DFT results

Formula & Space group & Method & Result \\
\hline
V4ZnC2S & P-6m2, hexagonal & r²SCAN & imaginary part of the interband dielectric function at 0.5 eV 45; imaginary part of the interband dielectric function at 0.75 eV 49; imaginary part of the interband dielectric function at 1 eV 44; imaginary part of the interband dielectric function at 1.25 eV 33; imaginary part of the interband dielectric function at 1.5 eV 32; imaginary part of the interband dielectric function at 2 eV 19 \\
Ni5Pt & Cmmm, orthorhombic & r²SCAN & imaginary part of the interband dielectric function at 3 eV 11; imaginary part of the interband dielectric function at 5 eV 5.0 \\
LaCu5Zn7 & Imm2 & r²SCAN & imaginary part of the interband dielectric function at 3 eV 8.7; imaginary part of the interband dielectric function at 5 eV 6.7 \\
Mg3Pd2Al9 & Immm, orthorhombic & r²SCAN & imaginary part of the interband dielectric function at 0.5 eV 64; imaginary part of the interband dielectric function at 0.75 eV 50; imaginary part of the interband dielectric function at 1 eV 39; imaginary part of the interband dielectric function at 1.25 eV 38; imaginary part of the interband dielectric function at 1.5 eV 44; imaginary part of the interband dielectric function at 2 eV 37 \\